Calculated properties

r²SCAN+rVV10 predicts that monoclinic Cr2Cs3Se4 (C2/c) has a μ0M of 0.27 T and a spin polarization at the Fermi level of 100 %.

r²SCAN gives trigonal CaO8S2Sn (P-3m1) a me* of 1.70 m_0.